Calculated properties

With HSE06, we obtain for Pt 4f7/2 core electrons in tetragonal BaLa₂PtO₅ (space group P4/mbm) a binding energy from the valence band top of 70.63 eV. Calculations on Ba 3d core electrons in tetragonal Ba₃TiO₅ (space group I4/mcm) (reference: barium, in space group 229) with r2SCAN yield a binding energy from the valence band top of 779.00 eV, a binding energy shift of -1.50 eV, an initial state part of the shift of -3.30 eV and a screening part of the shift of 1.80 eV. Calculations on O 1s core electrons in monoclinic BiScO₃ (reference: IrO2, in space group 136) with r2SCAN yield a binding energy from the valence band top of 527.71 eV, a binding energy shift of -2.29 eV, an initial state part of the shift of -3.38 eV and a screening part of the shift of 1.09 eV. Calculations on V 2p core electrons in monoclinic Ba₃V₄O₁₃ (space group C2/c) (reference: vanadium, in space group 229) with r2SCAN yield a binding energy from the valence band top of 514.35 eV, a binding energy shift of 2.25 eV, an initial state part of the shift of -0.07 eV and a screening part of the shift of 2.33 eV. With r2SCAN, we obtain for N 1s core electrons in monoclinic ordered In₀.₇₅Ga₀.₂₅N (space group Cm) (reference: TiN, in space group 225) a binding energy from the valence band top of 395.35 eV, a binding energy shift of -1.82 eV, an initial state part of the shift of -2.11 eV and a screening part of the shift of 0.29 eV. Calculations on Sn 3d core electrons in ordered chalcopyrite ZnSnP₂ (reference: white tin, in space group 141) with r2SCAN yield a binding energy from the valence band top of 485.58 eV, a binding energy shift of 0.68 eV, an initial state part of the shift of 0.01 eV and a screening part of the shift of 0.67 eV. Calculations on the O 1s core level of alpha-AgGaO2 (space group R-3m) (reference: IrO2, in space group 136) with r2SCAN yield a binding energy from the valence band top of 529.23 eV, a binding energy shift of -0.77 eV, an initial state part of the shift of -1.99 eV and a screening part of the shift of 1.21 eV. With r2SCAN, we obtain for P 2p core electrons in tetragonal AlPS₄ (space group P4̄2c) (reference: CoP, in space group 62) a binding energy from the valence band top of 131.21 eV, a binding energy shift of 1.71 eV, an initial state part of the shift of 0.35 eV and a screening part of the shift of 1.36 eV. With r2SCAN, we obtain for Zr 3d core electrons in NZP-type SrZr₄(PO₄)₆ (reference: zirconium, in space group 194) a binding energy from the valence band top of 180.33 eV, a binding energy shift of 1.53 eV, an initial state part of the shift of -1.17 eV and a screening part of the shift of 2.70 eV. Calculations on O 1s core electrons in rhombohedral Sc₆WO₁₂ (space group R3̄) with HSE06 yield a binding energy from the valence band top of 526.25 eV.